DFT results

## PtCoFe6 [P4/mmm]
PET-OMat-S (machine-learned potential) results
unit cell volume: 98.72 Å³
number of atoms in the cell: 8

## MgLaLi2 [Cmcm]
r2SCAN results
unit cell volume: 423.5 Å³
number of formula units Z: 4

## BiSb2Se5 [P2/c]
r2SCAN+rVV10 results
unit cell volume (Z = 8): 1786 Å³

## Ga2Sc2Y3N7 [I4/mmm]
HSE12s results
unit cell volume: 345.4 Å³
number of formula units Z: 2

## MgHf3N4 [I4/mmm]
N12 results
unit cell volume (Z = 2): 173.8 Å³

## GeSi2N4 [I-42d]
PBE results
unit cell volume: 292.4 Å³
number of formula units Z: 4

## Sn7In32TeS32 [R3]
HSEsol results
unit cell volume (hexagonal axes): 5709 Å³
number of atoms in the cell: 216
volume per atom: 26.43 Å³

## PdTa3 [Cmmm]
vdW-DF-cx results
unit cell volume: 134.9 Å³
number of atoms in the cell: 8

## PtWZr6 [I4/mmm]
r2SCAN+SOC results
unit cell volume: 331.5 Å³
number of formula units Z: 2
volume per atom: 20.72 Å³

## ZnSe [P6222]
Stillinger-Weber (force field) results
unit cell volume (Z = 3): 129.8 Å³
volume per atom: 21.63 Å³

## GaAl4As5 [I-4]
r2SCAN results
unit cell volume: 456.9 Å³
number of formula units Z: 2
volume per atom: 22.85 Å³

## BaCu2As2 [I4/mmm]
PBEsol results
unit cell volume: 198.4 Å³
number of formula units Z: 2
volume per atom: 19.84 Å³

## Sn2Mn3Zr3 [P-6m2]
MACE-MPA-0 (machine-learned potential) results
unit cell volume (8 atoms): 156.3 Å³
volume per atom: 19.53 Å³

## Mg3AgZn2 [P4/mmm]
PBEsol results
unit cell volume: 104.4 Å³
number of formula units Z: 1

## body-centered cubic Mo
rSCAN results
unit cell volume: 31.24 Å³
number of atoms in the cell: 2
volume per atom: 15.62 Å³

## HfPtCuIn [F-43m]
PET-OMat-S (machine-learned potential) results
unit cell volume (Z = 4): 276.4 Å³
volume per atom: 17.27 Å³